Simulation summary

LaNiAlSb (Pmn2$_1$) by SevenNet-l3i5 (machine-learned potential) -> unit cell volume 179.6 Å³, number of formula units Z 2, volume per atom 22.45 Å³
MnIrCoGe (F$\bar{4}$3m) by LDA -> unit cell volume (16 atoms) 199.9 Å³, volume per atom 12.49 Å³
1T-TiSSe (P3m1) by rev-vdW-DF2 -> unit cell volume 60.52 Å³, number of atoms in the cell 3
Ca$_3$Pt$_4$Al$_7$ (Immm) by r2SCAN -> unit cell volume (Z = 2) 533.7 Å³
dicesium oxide (Pnnm) by PBEsol -> unit cell volume (Z = 2) 189.4 Å³
VMo$_2$Mn (F$\bar{4}$3m) by r2SCAN -> unit cell volume (16 atoms) 219.6 Å³, volume per atom 13.72 Å³
Ti$_4$AlO$_2$S (P$\bar{6}$m2) by PBEsol -> unit cell volume 97.49 Å³, number of atoms in the cell 8
SnCrO$_4$ (Cmmm) by MACE-MPA-0 (machine-learned potential) -> unit cell volume 135.6 Å³, number of atoms in the cell 12, volume per atom 11.30 Å³
AuCu$_3$ (Pmm2) by PET-OMat-S (machine-learned potential) -> unit cell volume (4 atoms) 54.19 Å³
CsCeBr$_4$ (Cmcm) by r2SCAN+U -> unit cell volume (Z = 4) 1072 Å³
Sr3SeTe2 (C2/m) by vdW-DF-cx -> unit cell volume (12 atoms) 410.1 Å³
YSe$_3$ (Cmcm) by r2SCAN+rVV10 -> unit cell volume 369.1 Å³, number of formula units Z 4